Calculated properties

[PBEsol+DMFT] RhPd3 in Cmmm: electronic heat capacity coefficient γ = 19.576 mJ/(mol K²)
[DFT-r2SCAN] MgFe4As12 in Im-3: energy above hull = 73 meV/atom, cohesive energy = 3.34 eV/atom, states at Fermi level = 0.28 per eV per atom, unenhanced Sommerfeld coefficient = 11.2 mJ/(mol K²), density = 6.61 g/cm³
[DFT-r2SCAN] Ba4Pd2Al3 in C2/m: energy above hull = 56 meV/atom, cohesive energy = 3.46 eV/atom, states at Fermi level = 0.61 per eV per atom, unenhanced Sommerfeld coefficient = 12.87 mJ/(mol K²), density = 4.95 g/cm³
[DFT-r2SCAN] Mg3Ir2P2 in Cmcm: energy above hull = 42 meV/atom, cohesive energy = 4.39 eV/atom, states at Fermi level = 0.26 per eV per atom, unenhanced Sommerfeld coefficient = 4.27 mJ/(mol K²), density = 7.56 g/cm³, formation energy with spin-orbit coupling = -0.649 eV/atom
[DFT-r2SCAN] Zr2IrSi2 in C2/m: energy above hull = 38 meV/atom, cohesive energy = 6.64 eV/atom, states at Fermi level = 0.45 per eV per atom, unenhanced Sommerfeld coefficient = 5.25 mJ/(mol K²), density = 8.46 g/cm³, formation energy with spin-orbit coupling = -1.070 eV/atom
[DFT-r2SCAN] Sr3Mg2Zn4 in C2/m: energy above hull = 43 meV/atom, cohesive energy = 1.79 eV/atom, states at Fermi level = 0.66 per eV per atom, unenhanced Sommerfeld coefficient = 14.13 mJ/(mol K²), density = 3.88 g/cm³
[PBEsol+DMFT] Ru6Cd5P in Immm, under 10 GPa: electronic heat capacity coefficient γ = 51.97 mJ/(mol K²)
[PBEsol+DMFT] TaRh2Ga in I4/mmm: electronic heat capacity coefficient γ = 3.792 mJ/(mol K²)
[r2SCAN+U] holmium orthoferrite (HoFeO3): vibrational entropy (50 K) = 7.0 J/(mol K), vibrational entropy (100 K) = 25.0 J/(mol K), vibrational entropy (200 K) = 66.0 J/(mol K), vibrational entropy (298 K) = 101.5 J/(mol K), vibrational entropy (600 K) = 178.0 J/(mol K), vibrational entropy (1000 K) = 239.0 J/(mol K)
[r2SCAN+rVV10] non-crystalline Si0.9Zr0.1O0.959N0.694 (remark: a learned potential made the glass): vibrational entropy at 300 K = 1.49 k_B per atom, zero-point energy = 104 meV/atom
[PBEsol+DMFT] TiIr2Cu in I4/mmm: electronic heat capacity coefficient γ = 7.476 mJ/(mol K²)
[PBEsol+DMFT] NiIn4 in Im-3m: electronic heat capacity coefficient γ = 6.375 mJ/(mol K²)
[DFT-r2SCAN] Ir2ZnAl in P4/mmm: energy above hull = 24 meV/atom, cohesive energy = 5.48 eV/atom, states at Fermi level = 0.22 per eV per atom, unenhanced Sommerfeld coefficient = 2.12 mJ/(mol K²), density = 14.72 g/cm³, formation energy with spin-orbit coupling = -0.630 eV/atom
[PBEsol+DMFT] Ti2Ta2Zn(010) surface in Fmmm, 4.3 Å slab: electronic heat capacity coefficient γ = 17.685 mJ/(mol K²)
[r2SCAN, quasi-harmonic to first order, at constant pressure, with the electrons' part, if any] La3Si6N11 in P4bm: heat capacity at constant pressure at 300 K by r2SCAN = 316 J/(mol K)
[DFT-r2SCAN] Y3Ag2Ga4 in C2/m: energy above hull = 24 meV/atom, cohesive energy = 3.89 eV/atom, states at Fermi level = 0.41 per eV per atom, unenhanced Sommerfeld coefficient = 8.64 mJ/(mol K²), density = 6.75 g/cm³
[DFT-r2SCAN] BaZn4Sn3 in P4/mmm: energy above hull = 57 meV/atom, cohesive energy = 2.46 eV/atom, states at Fermi level = 0.30 per eV per atom, unenhanced Sommerfeld coefficient = 5.68 mJ/(mol K²), density = 6.51 g/cm³, formation energy with spin-orbit coupling = -0.252 eV/atom
[DFT-r2SCAN] Y2ZnS4 in Pnma: vibrational entropy (50 K) = 21.7 J/(mol K), vibrational entropy (100 K) = 68.6 J/(mol K), vibrational entropy (200 K) = 154.0 J/(mol K), vibrational entropy (298 K) = 215.6 J/(mol K), vibrational entropy (600 K) = 331.8 J/(mol K), vibrational entropy (1000 K) = 420.0 J/(mol K)
[PBEsol+DMFT] ordered Mo0.5W0.5Pt2 in Pmmn, superlattice with a 2 + 2 repeat: electronic heat capacity coefficient γ = 4.275 mJ/(mol K²)
[DFT-r2SCAN] Hf4Ag3Au in P4mm: energy above hull = 0.0 meV/atom, cohesive energy = 4.92 eV/atom, states at Fermi level = 0.50 per eV per atom, unenhanced Sommerfeld coefficient = 9.44 mJ/(mol K²), density = 13.29 g/cm³, formation energy with spin-orbit coupling = -0.243 eV/atom
[r2SCAN+rVV10] Ba2AlSbSe5 in Cmc21: vibrational entropy (50 K) = 62.1 J/(mol K), vibrational entropy (100 K) = 156.6 J/(mol K), vibrational entropy (200 K) = 286.2 J/(mol K), vibrational entropy (298 K) = 370.8 J/(mol K), vibrational entropy (600 K) = 523.8 J/(mol K), vibrational entropy (1000 K) = 637.2 J/(mol K)
[r2SCAN+U] AgMnV2O7 in C2: isochoric heat capacity (50 K) = 45 J/(mol K), isochoric heat capacity (100 K) = 99 J/(mol K), isochoric heat capacity (200 K) = 169 J/(mol K), isochoric heat capacity (298 K) = 207 J/(mol K), isochoric heat capacity (600 K) = 251 J/(mol K), isochoric heat capacity (1000 K) = 265 J/(mol K)
[DFT-r2SCAN] MgZr2N3 in Pnma: energy above hull = 5 meV/atom, cohesive energy = 6.32 eV/atom, states at Fermi level = 0.16 per eV per atom, unenhanced Sommerfeld coefficient = 2.28 mJ/(mol K²), density = 5.95 g/cm³
[r2SCAN+rVV10] non-crystalline As18Se43S39 (remark: a learned potential made the glass): vibrational entropy at 300 K = 4.67 k_B per atom, zero-point energy = 32.2 meV/atom